Calculated properties

Crystal & Symmetry & Method & Unit cell volume [Å³] & Number of formula units Z \\
\hline
Sc2Cu4AlGa5 & Cmmm & r2SCAN+SOC & 367.8 & 2 \\